Calculated properties

| Crystal | Theory | Work of separation per unit area [J/m²] | Shortest interatomic distance across the interface [Å] | Potential step due to the interface dipole [eV] |
|---|---|---|---|---|
| rhombohedral cesium oxide (0001)/cubic gallium arsenide (111)A junction, fit 2 | r²SCAN+rVV10 | 0.418 | 3.99 | -1.71 |